Task: estimate the B3LYP result for Pb7MgZr8O24 in P1.
Answer: cell volume 599.2 Å³, number of atoms in the cell 40 and volume per atom 14.98 Å³

Task: estimate the DFT (r2SCAN) result for ZnSn in P-6m2.
Answer: cell volume V (Z = 1) 44.23 Å³

Q: What does HSEsol+SOC give for HfNiSi4 in C2/m?
A: The cell volume is 180.4 Å³ and the number of atoms in the cell is 12.

Task: estimate the rVV10 result for chalcopyrite AgInTe2.
Answer: volume of the conventional unit cell 566.4 Å³ and number of formula units Z 4

Q: What does DFT (PBE) give for Ti2V2Pt4B7 in I4/mmm?
A: The unit cell volume (Z = 4) is 667.2 Å³.

Task: estimate the r2SCAN+rVV10 result for C14H13N3O3 in Cc.
Answer: unit cell volume 1191 Å³ and number of atoms in the cell 132

Task: estimate the hybrid DFT (HSE06) result for LiInGeSe4 in I-4.
Answer: cell volume V 369.4 Å³ and number of atoms in the cell 14

Task: estimate the HISS result for ScGaN2 in Cm.
Answer: conventional cell volume (16 atoms) 196.6 Å³ and volume per atom 12.29 Å³

Task: estimate the DFT (r2SCAN) result for TiMoRe in Cmcm.
Answer: unit-cell volume (12 atoms) 183.1 Å³

Q: What does SevenNet-l3i5 (machine-learned potential) give for Li3Ag3Cl5Br in P3m1?
A: The cell volume V (Z = 1) is 243.4 Å³ and the volume per atom is 20.29 Å³.

Task: estimate the hybrid DFT (HSE06) result for Ti6O in P-31m.
Answer: unit cell volume 105.3 Å³ and number of formula units Z 1

Task: estimate the DFT (r2SCAN) result for Cs3BO3 in Pbam.
Answer: unit cell volume (56 atoms) 1274 Å³